First-principles data

Formula	Symmetry	Functional	Remark	Result	experiment
monoclinic O$_{11}$Pr$_2$Te$_4$	C2/c	r²SCAN	4f levels left out	energy above the convex hull 0.0 meV atom⁻¹; density ρ 6.01 g/cc; SOC-corrected formation energy -1.934 eV/atom	-
C7H5CuN6S	P21/c	r2SCAN+rVV10	-	energy above the convex hull 270 meV atom⁻¹; E$_{coh}$ 4.99 eV/atom; density ρ 2.04 g/cc	-
C11H18Cl2N4OPdS	P-1	r2SCAN+rVV10	-	energy above the convex hull 250 meV atom⁻¹; E$_{coh}$ 4.36 eV/atom; density ρ 1.80 g/cc	-
orthorhombic CdK$_2$Sb$_2$Sr	Pmc2$_1$	r2SCAN+rVV10	-	energy above the convex hull 0.0 meV atom⁻¹; E$_{coh}$ 2.57 eV/atom; density ρ 4.36 g/cc; SOC-corrected formation energy -0.785 eV/atom	-
monoclinic Ge$_2$O$_{11}$Rb$_3$U$_2$	P2$_1$/c	r2SCAN+U	-	energy above the convex hull 0.0 meV atom⁻¹; density ρ 5.38 g/cc	-
monoclinic IK$_5$O$_6$	C2/m	r²SCAN	-	energy above the convex hull 0.0 meV atom⁻¹; E$_{coh}$ 3.25 eV/atom; density ρ 3.36 g/cc; SOC-corrected formation energy -1.360 eV/atom	-
rhombohedral BiDy$_3$S$_8$Tl$_4$	R$\bar{3}$m	r2SCAN+rVV10	4f levels left out	energy above the convex hull 1 meV atom⁻¹; density ρ 7.08 g/cc; SOC-corrected formation energy -1.376 eV/atom	-
trigonal Ac$_3$N$_6$P$_2$Sc	P$\bar{3}$m1	r²SCAN	-	energy above the convex hull 0.0 meV atom⁻¹; E$_{coh}$ 5.65 eV/atom; density ρ 7.67 g/cc; SOC-corrected formation energy -1.471 eV/atom	-
CeYH2Br4	P-6m2	r2SCAN+rVV10	-	energy above the convex hull 12 meV atom⁻¹; E$_{coh}$ 4.15 eV/atom; density ρ 4.90 g/cc	-
Y2Ti2O7	P21	r²SCAN	-	energy above the convex hull 0.0 meV atom⁻¹; E$_{coh}$ 7.06 eV/atom; density ρ 4.98 g/cc	Y2Ti2O7 (pyrochlore, Fd-3m): density = 5.03 g/cm³ (directly measured density)
PbMn2I6	C2/m	r2SCAN+U+rVV10	-	energy above the convex hull 15 meV atom⁻¹; density ρ 5.36 g/cc; SOC-corrected formation energy -0.753 eV/atom	-
monoclinic AsNb$_2$Rb$_3$Se$_{11}$	Cc	r2SCAN+rVV10	-	energy above the convex hull 0.0 meV atom⁻¹; E$_{coh}$ 3.74 eV/atom; density ρ 4.66 g/cc	-
TlSeO3	P21/c	r²SCAN	-	energy above the convex hull 0.0 meV atom⁻¹; E$_{coh}$ 3.48 eV/atom; density ρ 6.68 g/cc; SOC-corrected formation energy -0.822 eV/atom	-
orthorhombic FeMn$_2$Sn$_3$	Cmmm	r²SCAN	-	energy above the convex hull 22 meV atom⁻¹; E$_{coh}$ 3.50 eV/atom; density ρ 7.44 g/cc; SOC-corrected formation energy -0.011 eV/atom	-
KCaCrO4	P21/m	r2SCAN+U	-	energy above the convex hull 81 meV atom⁻¹; density ρ 2.88 g/cc	-
monoclinic Br$_8$Ga$_2$Ra	C2/m	r2SCAN+rVV10	-	energy above the convex hull 0.0 meV atom⁻¹; E$_{coh}$ 3.14 eV/atom; density ρ 4.41 g/cc; SOC-corrected formation energy -1.351 eV/atom	-
monoclinic H$_{18}$I$_6$N$_6$Ni	C2/c	r2SCAN+U+rVV10	-	energy above the convex hull 51 meV atom⁻¹; density ρ 3.22 g/cc; SOC-corrected formation energy -0.404 eV/atom	-
rhombohedral Br$_6$NpSr	R$\bar{3}$	r2SCAN+rVV10	-	energy above the convex hull 5 meV atom⁻¹; E$_{coh}$ 3.87 eV/atom; density ρ 4.78 g/cc; SOC-corrected formation energy -1.898 eV/atom	-
orthorhombic BaNp$_2$O$_6$Sr	Cmmm	r2SCAN+U	-	energy above the convex hull 52 meV atom⁻¹; density ρ 7.90 g/cc	-
cubic O$_6$PuRb$_2$Sr	Fm$\bar{3}$m	r²SCAN	-	energy above the convex hull 48 meV atom⁻¹; E$_{coh}$ 4.68 eV/atom; density ρ 5.71 g/cc; SOC-corrected formation energy -2.404 eV/atom	-
Bi2Pt2O7	Fd-3m	r²SCAN	-	energy above the convex hull 11 meV atom⁻¹; E$_{coh}$ 4.23 eV/atom; density ρ 10.79 g/cc; SOC-corrected formation energy -0.904 eV/atom	-